Computed values

| crystal | symmetry | case | functional | remark | result |
|---|---|---|---|---|---|
| c-BN (001)–Zr₂Rh interface | - | - | r2SCAN with HSE06 band edges | this method failed its lab check | electron barrier 3.68 eV; hole barrier 2.10 eV |
| Cu1 O17 Pb6 Ti5 | P4mm | - | r2SCAN+rVV10 | - | calculated band gap 1.57 eV |
| Mo₀.₅W₀.₅Te₂/MoS₂ van der Waals heterostructure | - | - | r2SCAN+rVV10 | - | binding energy 17.61 meV/Å²; spacing 3.631 Å; interface dipole -0.111 eV |
| CaCr(PO4)2 | P-3 | - | r2SCAN+U | - | electrons per atom (filled shells, Cr 3d) 3.9; band centre from the valence band top (filled shells, Cr 3d) -3.26 eV; electrons per atom (filled shells, P 3p) 1.0; band centre from the valence band top (filled shells, P 3p) -5.26 eV; electrons per atom (filled shells, O 2p) 5.0; band centre from the valence band top (filled shells, O 2p) -3.05 eV |
| C₈H₁₂N₄ | P1̄ | -2.4% axial strain in the [001] direction | HSE06+D3 | - | calculated smallest direct gap 4.892 eV |
| Pa1 S5 Tl5 | C2/m | - | r2SCAN+rVV10 shifted to the HSE06 gap | - | refractive index at long wavelengths 2.85; electronic permittivity 8.09; refractive index at 589 nm 3.30; birefringence at long wavelengths 0.140; birefringence at 589 nm 0.261; onset of direct absorption at 1 per μm 2.23 eV |
| ordered TiPdGa₀.₅Al₀.₅ | P6̄m2 | - | r2SCAN | - | log moment slope with log volume 2.81; hydrostatic bulk modulus 143 GPa |
| Cu2CdSiSe2S2 | Fmm2 | - | r2SCAN | - | elastic constant (C44) 36.4 GPa; elastic constant (C55) 38.6 GPa; elastic constant (C66) 17.5 GPa |
| CsNaHgTe2 | I-4m2 | - | r2SCAN+rVV10 | - | distance to the next valence band 0.14 eV |
| Y2Co3Ge4 | Cmce | - | r2SCAN | - | energy above hull 109 meV/atom; cohesive energy 4.69 eV/atom; density 7.47 g/cm³ |
| ordered Ti₂Sn₀.₅Si₀.₅N | P6̄m2 | - | r2SCAN | - | density of states within about 0.2 eV of the Fermi level 0.540 states/eV per atom; shear modulus (Hill average) 94.65 GPa; Young's modulus (Hill average) 239.5 GPa; elastic constant C11 261.4 GPa; elastic constant C12 100.6 GPa; elastic constant C13 127.3 GPa |
| Ru1 Y4 Zn1 | C2/c | - | r2SCAN | - | magnetic moment 0.04 μB/atom |
| Ag1 Pu1 S2 | P2₁/m | - | r2SCAN | - | hole mass (at 11° from c) 4.5 m_e; hole mass (along b) 12 m_e; hole mass (at 11° from the normal to the bc plane) 47 m_e |
| Al4 Ca2 Ge1 Pt3 | P4̄m2 | - | r2SCAN | - | quadrupole coupling size (Ge) 59.7 MHz; highest NQR line (Ge) 9.95 MHz |
| C₆H₆MnO₆S | Pnma | - | r2SCAN+rVV10 | - | electrons per atom (filled shells, Mn 3d) 5.2; band centre from the valence band top (filled shells, Mn 3d) -1.65 eV; electrons per atom (filled shells, H 1s) 0.5; band centre from the valence band top (filled shells, H 1s) -7.83 eV; electrons per atom (filled shells, C 2p) 2.3; band centre from the valence band top (filled shells, C 2p) -5.72 eV |
| C12H42Cl14N6Pb | P-1 | - | r2SCAN+rVV10 | - | nearest neighbours (N–H) 1.02 Å; nearest neighbours (H–C) 1.09 Å; nearest neighbours (C–Cl) 1.80 Å; nearest neighbours (H–Cl) 2.08 Å; nearest neighbours (Pb–Cl) 2.85 Å |